## Bi2Tl2TeSe3 (R3m)
DFT-r2SCAN results
theoretical density: 7.85 g/cm^3
energy above the convex hull of competing phases: 5 meV/atom
cohesive energy (E_coh): 2.79 eV per atom

## Pt6MnCr (Fm-3m)
DFT-PBE results
theoretical density: 17.60 g/cm^3
energy above the convex hull of competing phases: 0 meV/atom
cohesive energy (E_coh): 5.45 eV per atom
DOS at the Fermi level: 1.10 per eV per atom

## KSbTe2 (C2/c)
r2SCAN+rVV10 results
theoretical density: 4.44 g/cm^3
energy above the convex hull of competing phases: 25 meV/atom
cohesive energy (E_coh): 2.77 eV per atom

## TlCuAc2 (P4/mmm)
DFT-PBEsol results
theoretical density: 10.18 g/cm^3
DOS at the Fermi level: 1.14 per eV per atom

## Pb2SeCl2 (P-3m1)
r2SCAN+rVV10 results
theoretical density: 6.38 g/cm^3
energy above the convex hull of competing phases: 62 meV/atom
cohesive energy (E_coh): 3.39 eV per atom

## COS (R3m)
r2SCAN+rVV10 results
theoretical density: 1.64 g/cm^3
energy above the convex hull of competing phases: 162 meV/atom
cohesive energy (E_coh): 5.07 eV per atom

## PtV3 (P4/mmm)
DFT-r2SCAN results
theoretical density: 10.43 g/cm^3
cohesive energy (E_coh): 5.26 eV per atom

## Nd2ZnGa (Amm2)
DFT-r2SCAN results
theoretical density: 6.83 g/cm^3